First-principles data

r2SCAN shifted to the HSE06 gap run on Na5PaS5 [C2/m] finished: index of refraction at 589 nm along a principal axis tilted 9° from a = 2.16, refractive index at 589 nm approximately along c* = 2.18, n (E ∥ b, λ = 589 nm) = 2.20
r2SCAN shifted to the HSE06 gap run on Pb2(C2O4)Cl2 [C2/m, #12] finished: index of refraction at 589 nm along a principal axis tilted 27° from a = 2.00, n (E ∥ b, λ = 589 nm) = 2.09, n (λ = 589 nm, E at 21° to c) = 2.17
r2SCAN+rVV10 shifted to the HSE06 gap run on tin(II) methylphosphonate [P2_1/c, #14] finished: n (E ∥ b, λ = 589 nm) = 1.79, n (λ = 589 nm, E at 20° to c) = 1.79, index of refraction at 589 nm along a principal axis tilted 30° from a = 1.81
r2SCAN+U shifted to the HSE06 gap run on KCoTeO6 [P312, #149] finished: refractive index at 589 nm (E ⊥ c) = 2.82, refractive index along the c axis at 589 nm = 2.23
r2SCAN shifted to the HSE06 gap + SOC run on TlPbBiCl6 [P-31c, #163] finished: refractive index at 589 nm (E ⊥ c) = 2.16, refractive index along the c axis at 589 nm = 2.13
r2SCAN+rVV10 shifted to the HSE06 gap run on HfNI [R-3m] finished: refractive index at 589 nm (E ⊥ c) = 2.70, refractive index along the c axis at 589 nm = 2.72
r2SCAN+rVV10 shifted to the HSE06 gap run on Cs2MnSnS4 [Fddd, #70] finished: refractive index n_a at 589 nm = 2.14, n (E ∥ b, λ = 589 nm) = 2.02, refractive index along the c axis at 589 nm = 2.03
r2SCAN shifted to the HSE06 gap run on Li3CaP2 [Immm] finished: refractive index n_a at 589 nm = 2.93, n (E ∥ b, λ = 589 nm) = 3.33, refractive index along the c axis at 589 nm = 3.23
r2SCAN shifted to the HSE06 gap + SOC run on K3LaBi2S6 [C2/m] finished: refractive index along c* at a wavelength of 589 nm = 2.67, n (E ∥ b, λ = 589 nm) = 3.04, refractive index n_a at 589 nm = 3.04
r2SCAN shifted to the HSE06 gap run on In2WO6 [P2_12_12_1, #19] finished: refractive index n_a at 589 nm = 2.22, n (E ∥ b, λ = 589 nm) = 2.26, refractive index along the c axis at 589 nm = 2.26
r2SCAN+U shifted to the HSE06 gap run on Tl2NiTiO6 [C2/m, #12] finished: refractive index nearly perpendicular to (100) at a wavelength of 589 nm = 2.68, n (E ∥ b, λ = 589 nm) = 2.69, n (λ = 589 nm, E at 3° to c) = 2.88
r2SCAN+rVV10 shifted to the HSE06 gap run on C5H9NO2PbS [P2_1, #4] finished: refractive index nearly perpendicular to (100) at a wavelength of 589 nm = 1.91, n (λ = 589 nm, E at 4° to c) = 2.02, n (E ∥ b, λ = 589 nm) = 2.04
r2SCAN shifted to the HSE06 gap run on CsNa2CrH6 [Pnnm, #58] finished: refractive index n_a at 589 nm = 1.81, n (E ∥ b, λ = 589 nm) = 1.81, refractive index along the c axis at 589 nm = 1.80
r2SCAN shifted to the HSE06 gap run on RbKOsF6 [P312, #149] finished: refractive index at 589 nm (E ⊥ c) = 1.46, refractive index along the c axis at 589 nm = 1.44
r2SCAN shifted to the HSE06 gap run on LiSnF5 [C2/c, #15] finished: n (λ = 589 nm, E at 3° to c) = 1.39, refractive index nearly perpendicular to (100) at a wavelength of 589 nm = 1.40, n (E ∥ b, λ = 589 nm) = 1.41
r2SCAN+rVV10 shifted to the HSE06 gap run on C18H6Ag2N14 [P2_1/c, #14] finished: index of refraction at 589 nm along a principal axis tilted 4° from a = 1.63, n (E ∥ b, λ = 589 nm) = 1.68, refractive index at 589 nm approximately along c* = 2.06
r2SCAN+rVV10 shifted to the HSE06 gap run on ScInSnF6 [P3m1, #156] finished: refractive index at 589 nm (E ⊥ c) = 1.86, refractive index along the c axis at 589 nm = 1.79
r2SCAN+rVV10 shifted to the HSE06 gap run on C18H16O3 [P-1] finished: index of refraction at 589 nm along a principal axis tilted 38° from a = 1.61, n(589 nm) at 28° from the b axis = 1.90, refractive index at 589 nm approximately along c* = 1.93
r2SCAN shifted to the HSE06 gap run on Na2Ba6Ru2V2O17 [P63/mmc] finished: refractive index at 589 nm (E ⊥ c) = 2.11, refractive index along the c axis at 589 nm = 2.20
r2SCAN shifted to the HSE06 gap run on α-distrontium divanadate finished: n (λ = 589 nm, E at 38° to c) = 1.95, index of refraction at 589 nm along a principal axis tilted 45° from a = 1.98, index of refraction at 589 nm along a principal axis tilted 51° from a = 2.01
r2SCAN shifted to the HSE06 gap run on Ho3NSe3 [C2/c, #15] finished: n (E ∥ b, λ = 589 nm) = 2.70, index of refraction at 589 nm along a principal axis tilted 49° from a = 2.75, n (λ = 589 nm, E at 26° to c) = 2.78
r2SCAN+U+rVV10 shifted to the HSE06 gap run on Cs2NiI4 [Cmmm, #65] finished: refractive index n_a at 589 nm = 2.14, n (E ∥ b, λ = 589 nm) = 2.11, refractive index along the c axis at 589 nm = 1.75
r2SCAN+rVV10 shifted to the HSE06 gap run on Rb3Y3TiSe8 [R-3m, #166] finished: refractive index at 589 nm (E ⊥ c) = 2.85, refractive index along the c axis at 589 nm = 2.53
r2SCAN+U+rVV10 shifted to the HSE06 gap run on CdMnIn2Cl6 [R-3, #148] finished: refractive index at 589 nm (E ⊥ c) = 2.11, refractive index along the c axis at 589 nm = 2.09
r2SCAN+rVV10 shifted to the HSE06 gap run on RbAgCeBr6 [P-31c, #163] finished: refractive index at 589 nm (E ⊥ c) = 2.45, refractive index along the c axis at 589 nm = 2.01
r2SCAN+U shifted to the HSE06 gap run on CaFe2Ti2(PO4)6 [R3, #146] finished: refractive index at 589 nm (E ⊥ c) = 1.44, refractive index along the c axis at 589 nm = 1.28
r2SCAN shifted to the HSE06 gap run on Na2HgPdF6 [P1] finished: index of refraction at 589 nm along a principal axis tilted 24° from a = 1.57, n(589 nm) at 13° from the b axis = 1.63, n (λ = 589 nm, E at 45° to c) = 1.66
r2SCAN shifted to the HSE06 gap run on YP3O9 [P21/m] finished: n (E ∥ b, λ = 589 nm) = 1.55, refractive index nearly perpendicular to (100) at a wavelength of 589 nm = 1.57, n (λ = 589 nm, E at 4° to c) = 1.58
r2SCAN+U+rVV10 shifted to the HSE06 gap run on PbMoCl6 [C2/c] finished: n (E ∥ b, λ = 589 nm) = 2.17, index of refraction at 589 nm along a principal axis tilted 33° from a = 2.41, n (λ = 589 nm, E at 35° to c) = 2.60
r2SCAN+rVV10 shifted to the HSE06 gap run on RbBaYCl6 [P-31c, #163] finished: refractive index at 589 nm (E ⊥ c) = 1.65, refractive index along the c axis at 589 nm = 1.62
r2SCAN+rVV10 shifted to the HSE06 gap run on Li2HfBr6 [P-31m, #162] finished: refractive index at 589 nm (E ⊥ c) = 2.02, refractive index along the c axis at 589 nm = 2.00
r2SCAN+U shifted to the HSE06 gap run on CsMgTiF6 [Imma] finished: refractive index n_a at 589 nm = 1.49, n (E ∥ b, λ = 589 nm) = 1.48, refractive index along the c axis at 589 nm = 1.48